First-principles data

InBSbAs (P3m1) by PBEsol => cell volume V 84.65 Å³, number of atoms in the cell 4
CrAl8 intermetallic (R-3) by r2SCAN => conventional cell volume (hexagonal axes) 418.8 Å³, number of formula units Z 3
AgCu3Ni2Sn2 intermetallic (Amm2) by PET-MAD-S 1.6 (machine-learned potential) => unit cell volume (16 atoms) 227.9 Å³
CuHg2AlSe2S2 (Fmm2) by r2SCAN => unit cell volume 753.6 Å³, number of formula units Z 4
Hf4TiSSe9 (P3m1) by rVV10 => conventional cell volume 372.5 Å³, number of formula units Z 1, volume per atom 24.83 Å³
copper cobalt oxide CuCoO2 (R-3m) by r²SCAN+U => unit cell volume (hexagonal axes, Z = 9) 354.2 Å³
cesium gallium selenide CsGaSe3 (P21/c) by PBEsol => volume of the conventional unit cell (Z = 4) 631.0 Å³
Mg2SbI (R3m) by r²SCAN+D3(BJ) => unit cell volume (hexagonal axes) 425.0 Å³, number of formula units Z 3
cubic NbC by rSCAN => volume of the conventional unit cell (Z = 4) 89.21 Å³
Y3Os8B6 (Fmmm) by r2SCAN => volume of the unit cell (68 atoms) 922.1 Å³, volume per atom 13.56 Å³
iridium nickel germanide IrNi2Ge4 (R-3m) by r2SCAN => cell volume (hexagonal axes) 317.4 Å³, number of formula units Z 3, volume per atom 15.12 Å³
NbTe2 (P63/mmc) by rev-vdW-DF2 => cell volume (12 atoms) 316.5 Å³, volume per atom 26.37 Å³
Cu2ZnCl4 (P-42m) by revTPSS => unit cell volume 150.3 Å³, number of atoms in the cell 7
bismuth tantalum oxide Bi3TaO8 (Pc) by r²SCAN+rVV10 => unit-cell volume (24 atoms) 335.5 Å³
Co2Pt5Cu intermetallic (I4/mmm) by r2SCAN => cell volume (Z = 2) 222.7 Å³
Re2C (P63/mmc) by optB88-vdW => cell volume V 70.44 Å³, number of formula units Z 2
Ta2Nb4MoW5 intermetallic (Cm) by PET-MAD-S 1.6 (machine-learned potential) => unit cell volume 404.8 Å³, number of formula units Z 2
hafnium selenide HfSe2 (P63mc) by rVV10 => conventional cell volume 157.2 Å³, number of formula units Z 2
Cr2Mn3Al intermetallic (P4/mmm) by r2SCAN => unit cell volume (6 atoms) 67.14 Å³
Mo4Pt3Cu intermetallic (Cmm2) by EAM (force field) => unit-cell volume 247.3 Å³, number of formula units Z 2
Mg2CdNi3Zn2 intermetallic (Immm) by SevenNet-0 (machine-learned potential) => cell volume V (Z = 2) 229.0 Å³
Cu2GeHfO4 (P-3m1) by PBE => cell volume 111.6 Å³, number of formula units Z 1, volume per atom 13.95 Å³
dysprosium selenide DySe (Fm-3m) by PBEsol => unit-cell volume (8 atoms) 191.0 Å³
ScGaBi2S6 (Pm) by r2SCAN => volume of the conventional unit cell (Z = 1) 250.8 Å³